Computed values

Bi2Ge2S5 [P-3m1] was studied in HSE06+D3, where its net moment per formula unit equals 0.00 μB.
Within DFT-PBE, Ba3Tm2W2O12 (barium thulium tungsten oxide) [P-4m2] (remark: 4f moments left out) is found to have a magnetic moment per formula unit of 0.00 μB.
LuBiGeWO8 [I-4] was studied in DFT-HSE06, where its total spin moment equals 0.00 μB per formula unit.
Within DFT-r2SCAN, Ba3Si8 (barium silicide) [R32] is found to have a total magnetic moment per formula unit of 0.00 μB.